Calculations on V2WHfC4 [No. 12] with r²SCAN+D3(BJ) yield a unit cell volume (Z = 2) of 160.6 Å³. Calculations on RbMgUTe3 [P21/m] with r²SCAN+rVV10 yield a unit cell volume of 459.4 Å³ and a number of formula units Z of 2. With DFT-r2SCAN, we obtain for Cs2PdC2 [P-3m1] a unit cell volume (Z = 1) of 147.4 Å³ and a volume per atom of 29.48 Å³. With PBE+D3(BJ), we obtain for ReV3S6Se2 [No. 156] a unit cell volume of 203.3 Å³ and a number of atoms in the cell of 12. With vdW-DF, we obtain for HfZnO3 [No. 161] a unit cell volume (hexagonal axes, Z = 6) of 367.0 Å³. With DFT-PBEsol, we obtain for Rh2CrCa [No. 123] a unit cell volume of 63.38 Å³ and a number of atoms in the cell of 4. Calculations on Pt2AgGa [P4/mmm] with PET-OMat-S (machine-learned potential) yield a unit cell volume (4 atoms) of 63.21 Å³. Calculations on AlIrRhTi [No. 99] with DFT-PBE yield a unit cell volume of 57.91 Å³ and a number of formula units Z of 1. With SevenNet-l3i5 (machine-learned potential), we obtain for Al3NiW [No. 107] a unit cell volume of 139.4 Å³, a number of formula units Z of 2 and a volume per atom of 13.94 Å³. With PET-OMat-S+D3(BJ) (machine-learned potential), we obtain for ordered ZnTe0.5S0.25Se0.25 [No. 38] a unit cell volume of 392.1 Å³ and a number of atoms in the cell of 16. With SevenNet-l3i5 (machine-learned potential), we obtain for Mo2WNbTa2 [No. 35] a unit cell volume (12 atoms) of 204.3 Å³. With DFT-r2SCAN, we obtain for SmCsS2 [No. 194] a unit cell volume (Z = 2) of 243.7 Å³. Calculations on Al4NPAs2 [No. 6] with DFT-r2SCAN yield a unit cell volume of 148.2 Å³ and a number of formula units Z of 1. With r²SCAN+rVV10, we obtain for In2Se3 [No. 157] a unit cell volume of 806.1 Å³, a number of atoms in the cell of 30 and a volume per atom of 26.87 Å³. Calculations on ZnHgCdS3 [No. 156] with DFT-PBEsol yield a unit cell volume (Z = 1) of 138.3 Å³ and a volume per atom of 23.04 Å³. Calculations on Cu3(P2O7)2 [P21/c] with DFT-r2SCAN yield a unit cell volume (42 atoms) of 515.3 Å³. Calculations on PbCuDy [No. 216] with PBEsol+U yield a unit cell volume (Z = 4) of 274.1 Å³ and a volume per atom of 22.84 Å³. Calculations on HgCd5S3Te3 [No. 156] with MS2 yield a unit cell volume (12 atoms) of 358.4 Å³ and a volume per atom of 29.87 Å³. With DFT-PBEsol, we obtain for MnSb2O6 [P-31m] a unit cell volume of 108.7 Å³ and a number of formula units Z of 1. With DFT-PBE, we obtain for Ta3Al5 [Pmmm] a unit cell volume of 131.4 Å³ and a number of formula units Z of 1. Calculations on Ru3HfSr4O12 [No. 14] with DFT-r2SCAN yield a unit cell volume of 500.4 Å³, a number of formula units Z of 2 and a volume per atom of 12.51 Å³. Calculations on SiGe3 [P-6m2] with DFT-PBE yield a unit cell volume of 183.7 Å³ and a number of formula units Z of 2. With PBE+D3(BJ), we obtain for AlLiBr4 [No. 65] a unit cell volume (Z = 2) of 294.4 Å³ and a volume per atom of 24.53 Å³. With DFT-r2SCAN, we obtain for GaLiO2 [No. 33] a unit cell volume (Z = 4) of 172.2 Å³. Calculations on GaInPAs [No. 6] with PET-OMat-S (machine-learned potential) yield a unit cell volume of 200.0 Å³, a number of formula units Z of 2 and a volume per atom of 24.99 Å³. Calculations on ordered InSb0.25P0.25As0.5 [No. 6] with PET-OMAD-S (machine-learned potential) yield a unit cell volume (8 atoms) of 232.2 Å³. With DFT-r2SCAN, we obtain for Cr3Si-type Nb3Sb a unit cell volume of 147.3 Å³ and a number of formula units Z of 2. Calculations on Er2O2Se [No. 164] with DFT-r2SCAN yield a unit cell volume of 83.05 Å³ and a number of formula units Z of 1. Calculations on GaIn5P4As2 [No. 156] with DFT-PBEsol yield a unit cell volume (Z = 1) of 304.9 Å³. Calculations on Au3Pd2Y3 [No. 189] with r²SCAN+rVV10 yield a unit cell volume of 167.4 Å³ and a number of atoms in the cell of 8. With DFT-r2SCAN, we obtain for VPbRbO4 [No. 11] a unit cell volume (14 atoms) of 290.9 Å³. Calculations on ordered MoS0.25Se1.75 [No. 6] with GFN1-xTB (tight binding) (remark: doubtful: it relaxed to a cell whose proportions differ from the given one's by over 8%) yield a unit cell volume (12 atoms) of 239.6 Å³.